Simulation summary

At the DFT (r2SCAN) level, monoclinic Hf₈C₄N₃ (C2/m, #12) shows a unit cell volume of 386.1 Å³, a number of atoms in the cell of 30 and a volume per atom of 12.87 Å³. According to PET-MAD-S 1.6 (machine-learned potential), monoclinic InSbV₂O₈ (P2, #3) has a unit-cell volume (12 atoms) of 227.6 Å³. At the DFT-PBE level, SrMg2N2 (P-3m1) shows a volume of the unit cell of 73.38 Å³ and a number of formula units Z of 1. At the GFN1-xTB (tight binding) level, monoclinic W₃VS₂Se₆ (Pm, #6) shows a cell volume V (12 atoms) of 211.7 Å³ and a volume per atom of 17.64 Å³. According to MACE-MPA-0 (machine-learned potential), orthorhombic CrSnO₄ (Cmmm, #65) has a volume of the conventional unit cell (Z = 2) of 135.6 Å³. According to DFT-PBEsol, cubic Cs₆TaNbS₈ (P4̄3m, #215) has a cell volume of 574.9 Å³ and a number of atoms in the cell of 16. At the DFT-PBEsol level, orthorhombic Ag₂MgGeS₂Te₂ (Fmm2, #42) shows a volume of the conventional unit cell of 831.3 Å³ and a number of formula units Z of 4. According to PBE0, triclinic K₂SeSO₈ (P1, #1) (remark: doubtful: it relaxed to a cell whose proportions differ from the given one's by over 8%) has a volume of the conventional unit cell of 208.4 Å³ and a number of formula units Z of 1.